Crystal	Symmetry	Theory	Remark	Result	experiment
glassy Si–Ba–O (29.3 at.% Si, 6 at.% Ba and 64.7 at.% O)	-	r2SCAN+rVV10	a learned potential made the glass	gravimetric density 2.926 g/cm3; E-modulus 53.363 GPa; average coordination number of the cations 4.529; avg. bond length 1.957 Å; per-atom formation energy -3.041 eV/atom	-
Ti4NbMo5	P4/mmm	DFT (r2SCAN)	-	volumetric mass density 7.969 g/cm3; average nearest-neighbor distance 2.740 Å; a-axis length 3.177 Å; unit-cell edge length c 15.78 Å; ⟨d⟩ from the Ti site to its 8 NNs 2.742 Å	-
glassy Al–Nb–Ta–O (17.4 at.% Al, 8.4 at.% Nb, 7.7 at.% Ta and 66.4 at.% O)	-	r2SCAN+rVV10	a learned potential made the glass	gravimetric density 4.883 g/cm3; E-modulus 106.579 GPa; average coordination number of the cations 5.127; avg. bond length 1.894 Å; per-atom formation energy -3.056 eV/atom	-
orthorhombic Ag2ZnIn	Cmcm	r2SCAN+rVV10	-	volumetric mass density 9.42 g/cm3; energy relative to competing phases 30 meV per atom; E_coh per atom 2.69 eV/atom; DOS(EF) 0.23 per eV per atom	-
trigonal CsHg2AlTe4	P3121	DFT (r2SCAN)	-	volumetric mass density 5.68 g/cm3; energy relative to competing phases 23 meV per atom; E_coh per atom 2.37 eV/atom	-
monoclinic Ba3P	C2/m	r2SCAN+rVV10	-	volumetric mass density 3.47 g/cm3; E_coh per atom 3.32 eV/atom; DOS(EF) 0.382 per eV per atom	-
Sr4SiGeO8	F222	DFT (r2SCAN)	-	volumetric mass density 4.411 g/cm3; average nearest-neighbor distance 1.926 Å; a-axis length 6.496 Å; cell parameter along the b axis 10.32 Å; unit-cell edge length c 13.01 Å; mean Ge–neighbor distance (4 nearest neighbors) 1.761 Å	-
orthorhombic Ca3TiN3	Cmcm	DFT (r2SCAN)	-	volumetric mass density 3.02 g/cm3; energy relative to competing phases 103 meV per atom; E_coh per atom 4.86 eV/atom	-
rhombohedral ZnCN2 (zinc carbodiimide)	R3m	r2SCAN+rVV10	-	volumetric mass density 3.62 g/cm3; E_coh per atom 4.86 eV/atom	-
Sc11Os4	Fm-3m	DFT (r2SCAN)	-	volumetric mass density 7.04 g/cm3; energy relative to competing phases -36 meV per atom; E_coh per atom 5.51 eV/atom; DOS(EF) 0.47 per eV per atom	-
NiAs-type zirconium monotelluride	-	DFT (r2SCAN)	-	volumetric mass density 7.526 g/cm3; average nearest-neighbor distance 2.932 Å; a-axis length 3.763 Å; unit-cell edge length c 7.874 Å; d_min(Zr–any atom) 2.932 Å	a = 3.962, c = 6.693 Å (NiAs type)
monoclinic Sr4RhTi3O12	C2/m	DFT (r2SCAN)	-	volumetric mass density 5.49 g/cm3	-
monoclinic InVTe3	C2/m	r2SCAN+rVV10	-	volumetric mass density 6.01 g/cm3; energy relative to competing phases 94 meV per atom; E_coh per atom 3.43 eV/atom; DOS(EF) 0.33 per eV per atom	-
Bi3InTe6	Cmc21	r2SCAN+rVV10	-	volumetric mass density 7.12 g/cm3	-
tetragonal Mn2CoPd	P4/mmm	DFT (PBEsol)	-	volumetric mass density 8.865 g/cm3; average nearest-neighbor distance 2.559 Å; a-axis length 4.133 Å; unit-cell edge length c 3.019 Å; ⟨d⟩ from the Pd site to its 12 NNs 2.680 Å	-
orthorhombic SrMn2SiGe	Cmcm	DFT (r2SCAN)	-	volumetric mass density 4.899 g/cm3; average nearest-neighbor distance 2.702 Å; a-axis length 6.091 Å; cell parameter along the b axis 10.91 Å; unit-cell edge length c 6.085 Å; mean Ge–neighbor distance (4 nearest neighbors) 2.594 Å	-
Ni4Al	I4/m	r2SCAN+rVV10	-	volumetric mass density 8.03 g/cm3; energy relative to competing phases 50 meV per atom; E_coh per atom 4.96 eV/atom; DOS(EF) 0.86 per eV per atom	-
glassy Al–Mg–Si–O (27.9 at.% Al, 9 at.% Mg, 4.1 at.% Si and 59 at.% O)	-	r2SCAN+rVV10	a learned potential made the glass	specific mass 3.06 g/cm3	-
glassy Zr–Ta–Si–O (27.9 at.% Zr, 3 at.% Ta, 2 at.% Si and 67.2 at.% O)	-	r2SCAN+rVV10	a learned potential made the glass	specific mass 5.66 g/cm3	-
triclinic Cu3HfO5	P-1	r2SCAN+U	-	volumetric mass density 7.67 g/cm3; energy relative to competing phases 78 meV per atom	-
monoclinic V25O32	C2	DFT (r2SCAN)	-	volumetric mass density 5.08 g/cm3; energy relative to competing phases 10 meV per atom; E_coh per atom 6.15 eV/atom	-
amorphous Fe53Co34Zr13	-	DFT (r2SCAN)	a learned potential made the glass	gravimetric density 7.869 g/cm3; average CN 12.573; avg. bond length 2.644 Å; per-atom formation energy 0.009 eV/atom	-
trigonal Al2WO6	P-31m	DFT (r2SCAN)	-	volumetric mass density 6.62 g/cm3; energy relative to competing phases 35 meV per atom; E_coh per atom 6.41 eV/atom	-
tetragonal V4MoMn	P4/mmm	DFT (r2SCAN)	-	volumetric mass density 7.32 g/cm3; energy relative to competing phases 28 meV per atom; E_coh per atom 4.69 eV/atom; DOS(EF) 0.91 per eV per atom	-